DFT results

[DFT (PBE)] HgSnSTe in R3m: cell volume V (hexagonal axes) = 321.1 Å³, number of atoms in the cell = 12
[DFT (PBEsol)] VO2 in I4_1/amd, No. 141: cell volume (Z = 4) = 127.5 Å³
[MS2] cubic RbPbI3 in Pm-3m, No. 221: unit-cell volume = 246.6 Å³, number of formula units Z = 1
[DFT (PBEsol)] AuNiO2 in C2/c, No. 15 (remark: doubtful): unit-cell volume (16 atoms) = 182.2 Å³
[r2SCAN+rVV10] PbVO3Cl in Pnma: volume of the unit cell (Z = 4) = 373.2 Å³
[DFT (r2SCAN)] low-temperature 4H-SrMnO3: volume of the conventional unit cell = 463.6 Å³, number of formula units Z = 8
[DFT (PBEsol)] vacancy-ordered double perovskite Rb2SeBr6 in Fm-3m, No. 225: unit cell volume (Z = 4) = 1147 Å³
[SevenNet-l3i5 (machine-learned potential)] LuYO3 in P2/m, No. 10: conventional cell volume = 133.4 Å³, number of atoms in the cell = 10